Calculated properties

1. NbW3 [Immm]: G0W0@r2SCAN lifetime of electrons at 2 eV by G0W0 18.6 fs, inelastic mean free path of electrons at 2 eV by G0W0 13.9 nm, inelastic mean free path of electrons at 5 eV by G0W0 1.8 nm, lifetime of holes at 2 eV by G0W0 11.9 fs, inelastic mean free path of holes at 2 eV by G0W0 5.4 nm
2. Ti3Ta3Mn6Ge5Si [Amm2], double counting: fixed, bands: r2scan, kelvin: 600: r2SCAN+DMFT at 600 K with a fixed double counting magnetic ions' share of the states at the poorer edge of the gap by DMFT, taken as 0 if there is no gap or a wide band sets it 0.00 %